Simulation summary

When orthorhombic Nb$_{2}$CuO$_{6}$ (space group Pbcn, #60) is calculated with Boltzmann equation in r2SCAN+U, the share of the lattice thermal conductivity that is tunnelling between modes at 300 K by the Boltzmann equation in r2SCAN+U is 14.35 % and the mean width of the phonons, as a share of their frequency, at 300 K by the Boltzmann equation in r2SCAN+U is 1.99 %.